- CrInSe₄Zn in Imma: DFT-r2SCAN average Bader volume per Zn atom 15.6 Å^3, average Bader volume per In atom 16.0 Å^3, average Bader volume per Cr atom 11.0 Å^3, average Bader volume per Se atom 29.4 Å^3
- Se-Te-Ge glass (20 at.% Te and 16 at.% Ge, balance Se): r2SCAN with HSE06's shift (remark: a learned potential made the glass; this method failed a lab check: Tauc gap, between like materials) calculated optical band gap (Tauc) 1.230 eV
- Au₆Pt₆Sr in Immm: DFT-r2SCAN intensity reflection coefficient at 450 nm 54 %, intensity reflection coefficient at 550 nm 57 %, intensity reflection coefficient at 633 nm 61 %, intensity reflection coefficient at 650 nm 62 %
- Ge₂Ru in Cmce: DFT-r2SCAN V/N 15.9 A^3/atom